Formula; Space group; Method; Remark; Result
3C-AlN; -; PET-OMat-S (machine-learned potential); -; "unit cell volume 85.30 Å³; number of formula units Z 4"
C4H6CuN6Na2O4; P2/c; r2SCAN+rVV10; -; unit cell volume (46 atoms) 488.5 Å³
K3LiTe6U2; No. 12; r2SCAN+rVV10; -; "unit cell volume 843.1 Å³; number of atoms in the cell 24"
STaTe; No. 156; r2SCAN+rVV10; -; unit cell volume (Z = 1) 69.36 Å³
CdLi2SnTe4; No. 82; rVV10; -; "unit cell volume 540.7 Å³; number of atoms in the cell 16; volume per atom 33.80 Å³"
Hg2InY3; No. 123; DFT (PBEsol); -; unit cell volume (Z = 1) 149.7 Å³
O2SnZr2; No. 139; DFT (r2SCAN); -; unit cell volume (10 atoms) 159.8 Å³
Hf2MnCo5B2; P4/mbm; DFT (r2SCAN); -; "unit cell volume (Z = 2) 227.0 Å³; volume per atom 11.35 Å³"
stannite-type Cu2Se4SiZn; -; DFT (r2SCAN); -; "unit cell volume 337.9 Å³; number of atoms in the cell 16"
In2Si2Sn3; No. 63; DFT (r2SCAN); -; "unit cell volume 3496 Å³; number of formula units Z 20"
Si2Y; No. 12; DFT-LDA; -; "unit cell volume 224.3 Å³; number of formula units Z 4"
AgGa2Pt2Sc; No. 164; DFT (r2SCAN); -; unit cell volume (6 atoms) 99.10 Å³
MoP; Fm-3m; DFT (PBE); -; unit cell volume (8 atoms) 121.2 Å³
In2AlAs3; I-4m2; PW91; -; "unit cell volume (12 atoms) 326.8 Å³; volume per atom 27.23 Å³"
Ag4Li2O3; No. 164; DFT-LDA; -; unit cell volume (Z = 1) 107.5 Å³
Cl4GdNa; No. 2; r2SCAN+rVV10; -; unit cell volume (12 atoms) 297.6 Å³
HgSeSnTe; No. 156; rVV10; -; "unit cell volume (Z = 2) 273.3 Å³; volume per atom 34.16 Å³"
OZr2; No. 136; SevenNet-0 (machine-learned potential); doubtful: it relaxed to a cell whose proportions differ from the given one's by over 8%; unit cell volume (6 atoms) 100.4 Å³
Au4InSb3O8; R-3m; DFT (r2SCAN); -; "unit cell volume (hexagonal axes) 794.4 Å³; number of atoms in the cell 48"
GeNiTi half-Heusler; -; DFT (r2SCAN); -; "unit cell volume 177.4 Å³; number of atoms in the cell 12; volume per atom 14.78 Å³"
GaPZr2; No. 63; hybrid DFT (HSE06); -; "unit cell volume 300.5 Å³; number of formula units Z 4; volume per atom 18.78 Å³"
TeZn; No. 160; hybrid DFT (HSE06); -; "unit cell volume (hexagonal axes) 522.4 Å³; number of formula units Z 9"
GeSSc2; No. 166; PET-MAD-S 1.6 (machine-learned potential); -; unit cell volume (hexagonal axes, 12 atoms) 233.9 Å³
AlN3Ra3; No. 176; DFT (r2SCAN); -; unit cell volume (14 atoms) 367.4 Å³